Calculated properties

r2SCAN+rVV10 run on KZnBi2 [I4/mmm] finished: density = 6.69 g/cm³, energy above competing phases = 59 meV/atom, cohesive energy = 2.14 eV/atom, states at Fermi level = 0.31 per eV per atom
rev-vdW-DF2 run on triclinic Hg₃O₂ [P1̄] finished: density = 11.30 g/cm³
DFT (r2SCAN) run on Ba2SrSi3O9 [Cmc21] finished: density = 4.20 g/cm³, energy above competing phases = 42 meV/atom, cohesive energy = 6.24 eV/atom
r2SCAN+rVV10 run on monoclinic H₅O₂I [Cm] finished: density = 2.65 g/cm³, cohesive energy = 3.20 eV/atom
DFT (r2SCAN) run on YbNiPF [P4/nmm] finished: density = 8.23 g/cm³, energy above competing phases = -6 meV/atom, cohesive energy = 4.90 eV/atom, states at Fermi level = 0.67 per eV per atom
r2SCAN+rVV10 run on hexagonal PbAuGe [P6₃mc] finished: density = 11.25 g/cm³, cohesive energy = 3.60 eV/atom, states at Fermi level = 0.517 per eV per atom
r2SCAN+rVV10 run on monoclinic Be₃CsSeI₅ [P2₁] finished: density = 4.50 g/cm³, energy above competing phases = 41 meV/atom, cohesive energy = 3.16 eV/atom
r2SCAN+U run on double perovskite barium manganese tungstate [Fm3̄m] finished: density = 7.28 g/cm³, energy above competing phases = -59 meV/atom
DFT (PBEsol) run on ScAlN2 [P3m1] finished: density = 3.392 g/cm³, mean distance to the nearest neighbour = 1.940 Å, lattice constant a = 3.328 Å, lattice constant c = 5.102 Å, mean distance from the Al site to its 4 nearest neighbours = 1.955 Å
DFT (r2SCAN) run on Na2HgO2 [I4/mmm] finished: density = 6.10 g/cm³
r2SCAN+rVV10 run on CaOs2Si2 [I4/mmm] finished: density = 9.41 g/cm³, cohesive energy = 6.37 eV/atom, states at Fermi level = 0.43 per eV per atom
DFT (PBEsol) run on cubic ordered Al₀.₇₅In₀.₂₅Sb [P4̄3m] finished: density = 4.640 g/cm³, mean distance to the nearest neighbour = 2.694 Å, lattice constant a = 6.252 Å, mean distance from Al to its 4 nearest neighbours = 2.680 Å, mean distance from In to its 4 nearest neighbours = 2.793 Å